Formula & Space group & Functional & Remark & Static relative permittivity & experiment \\
\hline
thallium telluride (Tl2Te3) & C2/c & r²SCAN and r²SCAN+rVV10 & - & 65.5 & - \\
barium strontium sulfide (BaSr3S4) & Cmmm & DFT-PBEsol & - & 12.5 & - \\
SbAsN6 & R3 & DFT-r2SCAN & doubtful & 13.2 & - \\
Sr4O2SBr2 & C2/m & DFT-r2SCAN & - & 11.5 & - \\
Sr2NdSbO6 & P21/c & DFT-r2SCAN & - & 17.3 & Sr2NdSbO6 (tetragonal): static permittivity 11 (at 1 MHz) \\
SeS2 & C2 & r²SCAN and r²SCAN+rVV10 & - & 6.8 & - \\
ThNCl & P4/nmm & DFT-r2SCAN & - & 22.6 & - \\
YZnPO & R-3m & DFT-r2SCAN & - & 17.7 & - \\